DFT results

Co7O2(AsO6)(AsO4) (space group Imma, No. 74) by r2SCAN+U -> vibrational Helmholtz free energy at 50 K 67 meV atom⁻¹, vibrational Helmholtz free energy at 100 K 66 meV atom⁻¹, vibrational Helmholtz free energy at 200 K 58 meV atom⁻¹, vibrational Helmholtz free energy at 298 K 43 meV atom⁻¹, vibrational Helmholtz free energy at 600 K -41 meV atom⁻¹, vibrational Helmholtz free energy at 1000 K -207 meV atom⁻¹
YMnF5 (space group C2/c) by r2SCAN+U -> vibrational Helmholtz free energy at 50 K 44 meV atom⁻¹, vibrational Helmholtz free energy at 100 K 41 meV atom⁻¹, vibrational Helmholtz free energy at 200 K 27 meV atom⁻¹, vibrational Helmholtz free energy at 298 K 2 meV atom⁻¹, vibrational Helmholtz free energy at 600 K -112 meV atom⁻¹, vibrational Helmholtz free energy at 1000 K -322 meV atom⁻¹
Sr2Pd3O8 (space group R-3m, No. 166) by DFT-r2SCAN -> vibrational Helmholtz free energy at 50 K 67 meV atom⁻¹, vibrational Helmholtz free energy at 100 K 66 meV atom⁻¹, vibrational Helmholtz free energy at 200 K 58 meV atom⁻¹, vibrational Helmholtz free energy at 298 K 42 meV atom⁻¹, vibrational Helmholtz free energy at 600 K -41 meV atom⁻¹, vibrational Helmholtz free energy at 1000 K -207 meV atom⁻¹
manganese tetraboride (space group Pnnm, No. 58) by DFT-r2SCAN -> vibrational Helmholtz free energy at 50 K 108 meV atom⁻¹, vibrational Helmholtz free energy at 100 K 108 meV atom⁻¹, vibrational Helmholtz free energy at 200 K 105 meV atom⁻¹, vibrational Helmholtz free energy at 298 K 99 meV atom⁻¹, vibrational Helmholtz free energy at 600 K 53 meV atom⁻¹, vibrational Helmholtz free energy at 1000 K -58 meV atom⁻¹
BaSr2O3 (space group Immm) by DFT-r2SCAN -> vibrational Helmholtz free energy at 50 K 36 meV atom⁻¹, vibrational Helmholtz free energy at 100 K 33 meV atom⁻¹, vibrational Helmholtz free energy at 200 K 17 meV atom⁻¹, vibrational Helmholtz free energy at 298 K -10 meV atom⁻¹, vibrational Helmholtz free energy at 600 K -134 meV atom⁻¹, vibrational Helmholtz free energy at 1000 K -358 meV atom⁻¹
Ca2LaInTe4 (space group P2/m, No. 10) by r2SCAN+rVV10 -> vibrational Helmholtz free energy at 50 K 18 meV atom⁻¹, vibrational Helmholtz free energy at 100 K 10 meV atom⁻¹, vibrational Helmholtz free energy at 200 K -20 meV atom⁻¹, vibrational Helmholtz free energy at 298 K -61 meV atom⁻¹, vibrational Helmholtz free energy at 600 K -233 meV atom⁻¹, vibrational Helmholtz free energy at 1000 K -521 meV atom⁻¹
Ba2O(SO4) (space group C2/m, No. 12) by DFT-r2SCAN -> vibrational Helmholtz free energy at 50 K 71 meV atom⁻¹, vibrational Helmholtz free energy at 100 K 67 meV atom⁻¹, vibrational Helmholtz free energy at 200 K 51 meV atom⁻¹, vibrational Helmholtz free energy at 298 K 27 meV atom⁻¹, vibrational Helmholtz free energy at 600 K -80 meV atom⁻¹, vibrational Helmholtz free energy at 1000 K -275 meV atom⁻¹
Hf2Mn (space group Fd-3m, No. 227) by DFT-r2SCAN -> vibrational Helmholtz free energy at 50 K 24 meV atom⁻¹, vibrational Helmholtz free energy at 100 K 19 meV atom⁻¹, vibrational Helmholtz free energy at 200 K -4 meV atom⁻¹, vibrational Helmholtz free energy at 298 K -39 meV atom⁻¹, vibrational Helmholtz free energy at 600 K -188 meV atom⁻¹, vibrational Helmholtz free energy at 1000 K -447 meV atom⁻¹
Sr2InRh3O8 (space group R3m, No. 160) by DFT-r2SCAN -> vibrational Helmholtz free energy at 50 K 63 meV atom⁻¹, vibrational Helmholtz free energy at 100 K 61 meV atom⁻¹, vibrational Helmholtz free energy at 200 K 51 meV atom⁻¹, vibrational Helmholtz free energy at 298 K 34 meV atom⁻¹, vibrational Helmholtz free energy at 600 K -56 meV atom⁻¹, vibrational Helmholtz free energy at 1000 K -231 meV atom⁻¹
Li3FeF6 (space group Pna21) by r2SCAN+U -> vibrational Helmholtz free energy at 50 K 57 meV atom⁻¹, vibrational Helmholtz free energy at 100 K 56 meV atom⁻¹, vibrational Helmholtz free energy at 200 K 47 meV atom⁻¹, vibrational Helmholtz free energy at 298 K 30 meV atom⁻¹, vibrational Helmholtz free energy at 600 K -61 meV atom⁻¹, vibrational Helmholtz free energy at 1000 K -239 meV atom⁻¹
Ga8SbAs7 (space group F-43m) by DFT-r2SCAN -> vibrational Helmholtz free energy at 50 K 32 meV atom⁻¹, vibrational Helmholtz free energy at 100 K 28 meV atom⁻¹, vibrational Helmholtz free energy at 200 K 10 meV atom⁻¹, vibrational Helmholtz free energy at 298 K -20 meV atom⁻¹, vibrational Helmholtz free energy at 600 K -152 meV atom⁻¹, vibrational Helmholtz free energy at 1000 K -387 meV atom⁻¹
Sr2YTaO6 (space group P21/c) by DFT-r2SCAN -> vibrational Helmholtz free energy at 50 K 56 meV atom⁻¹, vibrational Helmholtz free energy at 100 K 53 meV atom⁻¹, vibrational Helmholtz free energy at 200 K 42 meV atom⁻¹, vibrational Helmholtz free energy at 298 K 21 meV atom⁻¹, vibrational Helmholtz free energy at 600 K -79 meV atom⁻¹, vibrational Helmholtz free energy at 1000 K -269 meV atom⁻¹